DFT results

Eu4Bi2O (I4/mmm) | DFT (r2SCAN) | elongation ratio of the Wulff shape 1 | flatness of the equilibrium crystal shape 1.56 | percentage area of the main crystallographic form in the equilibrium habit 38 % | weighted surface energy of the Wulff shape 0.59 J/m^2 | formation energy of a 5-nanometer particle -1.543 eV per atom | particle sphericity from the Wulff construction 0.89
AgHg2AlTe4 (I-42m) | r2SCAN+rVV10 | elongation ratio of the Wulff shape 1 | flatness of the equilibrium crystal shape 1.32 | percentage area of the main crystallographic form in the equilibrium habit 49 % | weighted surface energy of the Wulff shape 0.31 J/m^2 | formation energy of a 5-nanometer particle -0.194 eV per atom | particle sphericity from the Wulff construction 0.90
kagome SnFe (P6/mmm) | DFT (r2SCAN) | elongation ratio of the Wulff shape 1.05 | flatness of the equilibrium crystal shape 1 | percentage area of the main crystallographic form in the equilibrium habit 43 % | weighted surface energy of the Wulff shape 1.068 J/m^2 | formation energy of a 5-nanometer particle 0.226 eV per atom | particle sphericity from the Wulff construction 0.93
rhombohedral Al4C3 (R-3m) | DFT (r2SCAN) | elongation ratio of the Wulff shape 1 | flatness of the equilibrium crystal shape 1.24 | percentage area of the main crystallographic form in the equilibrium habit 60 % | weighted surface energy of the Wulff shape 1.472 J/m^2 | formation energy of a 5-nanometer particle -0.069 eV per atom | particle sphericity from the Wulff construction 0.84
Ba2GeP2 (P2_1/c) | r2SCAN+rVV10 | elongation ratio of the Wulff shape 1 | flatness of the equilibrium crystal shape 1.092 | percentage area of the main crystallographic form in the equilibrium habit 21 % | weighted surface energy of the Wulff shape 0.67 J/m^2 | formation energy of a 5-nanometer particle -0.913 eV per atom | particle sphericity from the Wulff construction 0.94
La2Ba2O5 (Pnma) | r2SCAN+rVV10 (remark: with most of the surface rearranged) | elongation ratio of the Wulff shape 1.04 | flatness of the equilibrium crystal shape 1.038 | percentage area of the main crystallographic form in the equilibrium habit 49 % | weighted surface energy of the Wulff shape 0.87 J/m^2 | formation energy of a 5-nanometer particle -3.114 eV per atom | particle sphericity from the Wulff construction 0.94